- cubic ZnLa (#221): WC calculated band gap 0.00 eV [observed: band gap = 0 eV (B2, a metal, no gap)]
- CuAu-ordered GaAlN₂, biaxial ε_∥ = +1.6%, (001) plane: PBE+D3(BJ) hole mass (harmonic mean over directions) 0.530 m_e
- In₅GaTeSe₅, 2D sheet: PBEsol energy of mixing from In5GaSe6 and In5GaTe6 as such sheets 6.557 meV/atom
- orthorhombic CaTiO3 (Pnma): HSE06 electronic permittivity 5.00, lowest optical vibration at Γ -61 cm⁻¹, highest vibration at Γ, with the longitudinal shift 834 cm⁻¹ [observed: electronic permittivity = 6.3 (perovskite)]